First-principles data

According to r²SCAN, Au1 Ir1 Sr5 (C2/c) has a ΔE_f of -0.32 eV atom⁻¹.